Compound; Space group; Functional; Result
Mn6ZnGaN2; Fm-3m; r2SCAN meta-GGA; "cell volume 486.8 Å³; number of atoms in the cell 40; volume per atom 12.17 Å³"
ε-Ag2V4O11; -; r2SCAN+rVV10; cell volume (34 atoms) 397.5 Å³
Na2ZrI6; P-31m; r2SCAN meta-GGA; "cell volume 348.1 Å³; number of atoms in the cell 9; volume per atom 38.68 Å³"
CaLaYCu6; P6/mmm; PBEsol+U; "cell volume 336.0 Å³; number of formula units Z 2; volume per atom 18.67 Å³"
InAlPAs; P3m1; GGA-PBEsol; cell volume (4 atoms) 96.06 Å³
Al3PAs2; I-4m2; PET-OMat-S (machine-learned potential); cell volume (12 atoms) 271.3 Å³
Na3In2P3; Cmc21; r2SCAN+rVV10; "cell volume 724.2 Å³; number of atoms in the cell 32"
CaRuPdIn; F-43m; GGA-PBEsol; cell volume (16 atoms) 282.7 Å³
Rb4NaH5; R-3m; r2SCAN meta-GGA; "cell volume (hexagonal axes) 724.9 Å³; number of formula units Z 3"
Al7AsSb6; R3m; r2SCAN meta-GGA; cell volume (hexagonal axes, Z = 3) 1197 Å³
CaCo2B2; Fddd; r2SCAN meta-GGA; "cell volume 477.2 Å³; number of atoms in the cell 40"
θ-Al2O3; -; rigid-ion Morse (force field); cell volume (Z = 4) 178.7 Å³
Co4B3; C2/c; PET-OMat-S (machine-learned potential); "cell volume (28 atoms) 231.6 Å³; volume per atom 8.271 Å³"
Sm2Pd2In; P4/mbm; r2SCAN meta-GGA; "cell volume 229.0 Å³; number of formula units Z 2; volume per atom 22.90 Å³"
2H-VS2; -; r2SCAN+rVV10; "cell volume 105.5 Å³; number of formula units Z 2"
RbCs4AuP2; R-3m; HSE03; "cell volume (hexagonal axes) 913.9 Å³; number of formula units Z 3"
CuBSeS; I2_12_12_1; r2SCAN meta-GGA; cell volume (Z = 4) 246.6 Å³
La4Au3Sn; Pmm2; r2SCAN meta-GGA; "cell volume (8 atoms) 232.5 Å³; volume per atom 29.06 Å³"
Gd3Ir7Au2; R-3m; PBE+U; cell volume (hexagonal axes, Z = 3) 668.2 Å³
Sr3BSbN2; Pnma; r2SCAN+rVV10; cell volume (28 atoms) 728.0 Å³
Sr4Al2O6(O2); P21/c; r2SCAN meta-GGA; "cell volume (Z = 2) 412.7 Å³; volume per atom 14.74 Å³"
Pd2NiTe2; Ibam; GGA-PBEsol; "cell volume 359.1 Å³; number of formula units Z 4"
LaF3; Pnma; r2SCAN meta-GGA; "cell volume 228.8 Å³; number of atoms in the cell 16"
Ti2MoIr; Fm-3m; BEEF-vdW; "cell volume 244.4 Å³; number of formula units Z 4"